formula & space group & system & method & remark & result \\
\hline
Pd$_8$W(110) surface & I4/mmm & t$_{film}$ = 11.6 Å & SG4 & doubtful: it includes the strain energy of another functional's geometry & surface energy σ 1.78 J m⁻² \\
IrAg$_3$I$_2$Cl$_6$ & C2/m & - & r2SCAN+rVV10 & - & reflectivity at 450 nm 17 %; reflectivity at 550 nm 13 %; reflectivity at 633 nm 8 %; reflectivity at 650 nm 10 % \\
ScSe(100)/Ba$_2$OTe(001) junction & - & - & r2SCAN+rVV10 & - & shortest film–substrate distance 3.23 Å; interfacial dipole energy 0.80 eV \\
Zn$_4$PtBa & Pmma & - & r²SCAN & - & mean Bader atomic volume of barium 29.2 Å^3; mean Bader atomic volume of platinum 24.9 Å^3; mean Bader atomic volume of zinc 18.3 Å^3 \\
LaIr2B2N & I4/mmm & Pb substituting for Ir, 1 in 10 & rev-vdW-DF2 & - & electronic DOS in a window of about ±0.4 eV centered on the Fermi energy 0.304 states/eV per atom \\
AlGa$_7$O$_{12}$ & P-1 & - & r2SCAN shifted to the HSE06 gap & - & refractive index at 589 nm in a direction 36° from the b axis 1.85; principal refractive index at 589 nm (39° from a) 1.87; refractive index (589 nm, 42° from c) 1.87 \\
amorphous Ti48Ta25Hf7Te20 oxide & - & - & r2SCAN+rVV10 & a learned potential made the glass & harmonic specific heat at 500 K 0.491 kJ/(kg K); harmonic specific heat at 600 K 0.509 kJ/(kg K) \\
Ba5Zr2N6 & C2/c & - & r²SCAN & - & m$_e$* along b 0.55 m_e; effective electron mass at 25° to the [101] direction 0.63 m_e; effective electron mass at 9° to the [10−1] direction 0.80 m_e \\
Ba$_3$Si$_4$Se & Pnma & gap: HSE06, wavelength: 589, thickness: 500 & r2SCAN with independent particles and HSE06's gap & - & spread in the absorption edge across light polarizations 0.22 eV; α at λ = 589 nm 4.05 per μm; theoretical maximum solar cell efficiency for a film 500 nm thick 21.3 %; ion-clamped dielectric constant within the independent-particle approximation (IPA) 8.75 \\
SnMg$_4$Se$_2$Te$_3$ & R3m & - & r²SCAN & - & min. optical phonon freq. at Γ (imag. as negative) 45.85 cm⁻¹ \\
t-ZrO$_2$ & - & zirconium-site copper & HSE & further charges may be stable & PL band width W(300 K) for hole capture by the -3 state 0.69 eV \\
PaIn$_3$Ba$_2$Te$_6$ & C2/m & - & r2SCAN+rVV10 & - & electric field gradient V$_{zz}$ at Ba 2.85 ×10²¹ V/m²; EFG asymmetry parameter η at the Ba site 0.52; Ba quadrupolar coupling magnitude 16.3 MHz; highest NQR transition frequency for Ba 8.50 MHz \\